Calculated properties

- Al2Mn3B2 [#65]: revTPSS total magnetic moment 1.04 μB per formula unit
- FeNi2Pd4Co [#99]: HSE (remark: another spin order may be lower) total magnetic moment 8.88 μB per formula unit
- Co2Cu2Ni3 [P-1]: HSE (remark: another spin order may be lower) total magnetic moment 6.60 μB per formula unit
- La2Pd7Al12 [P-6]: r²SCAN total magnetic moment 0.00 μB per formula unit